Calculated properties

LiAgGa2S4 (I-42m) by DFT-r2SCAN → lowest optical phonon at the zone centre (negative if imaginary) 60.36 cm⁻¹, mean electronic relative permittivity 5.333, long-wavelength refractive index (mean over directions) 2.309
LaAgGeTe3 (P21/m) by r2SCAN+rVV10 → elastic constant (C46) -2.6 GPa